First-principles data

Q: What does DFT (r2SCAN) give for GaFe$_{5}$Hf$_{2}$B$_{2}$ in Pbam?
A: The N(E$_{F}$) with SOC is 0.56 per eV per atom.

Q: What does DFT (r2SCAN) give for Sn$_{2}$PtNi$_{5}$ in I4/mmm?
A: The N(E$_{F}$) with SOC is 0.46 per eV per atom.

Q: What does DFT (r2SCAN) give for ordered Hf$_{0.5}$Zr$_{0.5}$GeAs in P4mm?
A: The N(E$_{F}$) with SOC is 0.31 per eV per atom.

Task: estimate the DFT (r2SCAN) result for Fe3Co2Ir3 in Pmmm.
Answer: N(E$_{F}$) with SOC 0.60 per eV per atom and spin-orbit-corrected cohesive energy E$_{coh}$ 5.33 eV atom⁻¹

Q: What does DFT (r2SCAN) give for Zn$_{5}$AuCu in Imma?
A: The N(E$_{F}$) with SOC is 0.22 per eV per atom.

Q: What does DFT (r2SCAN) give for WVCe$_{2}$N$_{6}$ in P2$_{1}$/c?
A: The N(E$_{F}$) with SOC is 0.37 per eV per atom.

Q: What does DFT (r2SCAN) give for AuPd$_{3}$Ca$_{2}$Sb$_{4}$ in P-4m2?
A: The N(E$_{F}$) with SOC is 0.32 per eV per atom.

Q: What does DFT (r2SCAN) give for HfFeGe in P4/nmm?
A: The N(E$_{F}$) with SOC is 0.48 per eV per atom.